DFT results

MgSr2As2 (Cmc21), arsenic-site oxygen, site 4a: 0 0.17 0.73
functional: DFT-HSE06
(1+/0) defect level above the top of the valence band: 1.41 eV
(1+/0) defect level below the bottom of the conduction band: 0.43 eV
(0/1−) defect level above the top of the valence band: 1.73 eV
(0/1−) defect level below the bottom of the conduction band: 0.12 eV

1T-ZrS2 (P-3m1), N on S's site
functional: DFT-HSE06
remark: further charges may be stable
(1+/1−) defect level above the top of the valence band: 0.06 eV
(1+/1−) defect level below the bottom of the conduction band: 1.65 eV

3C-SiC (F-43m), carbon-site chlorine
functional: DFT-HSE06
(3+/2+) defect level above the top of the valence band: 1.42 eV
(3+/2+) defect level below the bottom of the conduction band: 0.81 eV
(2+/1+) defect level above the top of the valence band: 1.75 eV
(2+/1+) defect level below the bottom of the conduction band: 0.48 eV

ZrHfO4 (Pc), aluminum-lanthanum pair (Al_Hf–La_Zr), ordered alloy
functional: DFT-HSE06
remark: the host may rearrange around Al_Hf–La_Zr(+1); a lower state of Al_Hf–La_Zr(+1) may be missing; Al_Hf–La_Zr(0) can rearrange into a lower defect; the host may rearrange around Al_Hf–La_Zr(0); Al_Hf–La_Zr can rearrange into a lower defect
(1+/0) defect level above the top of the valence band: 0.90 eV
(1+/0) defect level below the bottom of the conduction band: 4.68 eV

Zr18.18Al18.18O63.64 glass (at.%), oxygen-site fluorine, avg. over sites
functional: DFT-r2SCAN
remark: the same calculation in HSE06 failed its lab check; a learned potential made the glass
(1+/0) defect level above the top of the valence band: 3.56 eV
(0/1−) defect level above the top of the valence band: 3.92 eV
(1+/1−) defect level above the top of the valence band: 3.74 eV

BiSbTe3 (P2/m), Ta on Bi's site
functional: r2SCAN+rVV10 with HSE06 band edges
remark: further charges may be stable
(2+/1+) defect level above the top of the valence band: 0.37 eV
(2+/1+) defect level below the bottom of the conduction band: 0.27 eV
(1+/0) defect level above the top of the valence band: 0.51 eV
(1+/0) defect level below the bottom of the conduction band: 0.12 eV

GaCuTeS (Cc), gallium-site silicon
functional: DD-RSH-CAM
remark: further charges may be stable
(1+/1−) defect level above the top of the valence band: 1.72 eV
(1+/1−) defect level below the bottom of the conduction band: 0.27 eV

CuPt-ordered GaInP2 (R3m), hydrogen at an interstitial site
functional: r2SCAN with HSE06 band edges
(1+/1−) defect level above the top of the valence band: 1.13 eV
(1+/1−) defect level below the bottom of the conduction band: 0.36 eV

Si33.33O66.67 glass (at.%), silicon-site gadolinium, avg. over sites
functional: DFT-HSE06
remark: this method failed its lab check; a learned potential made the glass; HSE06 spreads holes too much in silica
(0/1−) defect level above the top of the valence band: 2.05 eV
(0/1−) defect level below the bottom of the conduction band: 5.44 eV

AlN, lithium-silicon pair (Li_Al–Si_Al)
functional: DFT-HSE06
(1+/0) defect level above the top of the valence band: 0.66 eV
(1+/0) defect level below the bottom of the conduction band: 4.94 eV
(0/1−) defect level above the top of the valence band: 1.35 eV
(0/1−) defect level below the bottom of the conduction band: 4.25 eV

GaN, tin-hydrogen pair (Sn_Ga–H_i)
functional: DFT-HSE06
(2+/0) defect level above the top of the valence band: 2.10 eV
(2+/0) defect level below the bottom of the conduction band: 1.10 eV

TiBa2S4 (Pnma), sulfur interstitial
functional: DD-RSH-CAM
(2+/0) defect level above the top of the valence band: 0.90 eV
(2+/0) defect level below the bottom of the conduction band: 2.68 eV
(0/2−) defect level above the top of the valence band: 2.95 eV
(0/2−) defect level below the bottom of the conduction band: 0.63 eV

ZnCa2O3 (Cmc21), oxygen vacancy defect, site 4a: 0 0.37 0.05
functional: r2SCAN with HSE06 band edges
remark: further charges may be stable
(2+/1+) defect level above the top of the valence band: 2.45 eV
(2+/1+) defect level below the bottom of the conduction band: 1.62 eV
(1+/0) defect level above the top of the valence band: 2.47 eV
(1+/0) defect level below the bottom of the conduction band: 1.60 eV

PtSm2BaO5 (P4/mbm), platinum antisite on the samarium site
functional: DFT-HSE06
remark: 4f levels left out
(1+/1−) defect level above the top of the valence band: 1.02 eV
(1+/1−) defect level below the bottom of the conduction band: 2.88 eV
(1−/2−) defect level above the top of the valence band: 2.25 eV
(1−/2−) defect level below the bottom of the conduction band: 1.64 eV
(2−/3−) defect level above the top of the valence band: 2.53 eV
(2−/3−) defect level below the bottom of the conduction band: 1.37 eV

Cd7MgO8 (P3m1), cadmium-site indium, Wyckoff position 1b at (1/3, 2/3, 0.49)
functional: r2SCAN with HSE06 band edges
remark: Its formation energy is below zero at every Fermi level, so either the crystal takes up this defect in bulk, or a competing phase that would limit it isn't listed
(1+/0) defect level above the top of the valence band: 1.44 eV
(1+/0) defect level below the bottom of the conduction band: 0.02 eV

Ge3SiO8 (P3221), germanium interstitial
functional: DFT-HSE06
remark: further charges may be stable
(4+/2+) defect level above the top of the valence band: 1.05 eV
(4+/2+) defect level below the bottom of the conduction band: 4.89 eV
(2+/0) defect level above the top of the valence band: 3.31 eV
(2+/0) defect level below the bottom of the conduction band: 2.63 eV